First-principles data

Ru<sub>2</sub>OsP<sub>12</sub> (P1, No. 1)
functional: HSE06
remark: doubtful: it includes the strain energy of another functional's geometry
ΔH<sub>mix</sub> relative to OsP<sub>4</sub> (P-1) and RuP<sub>4</sub> (P-1): 0.618 meV/atom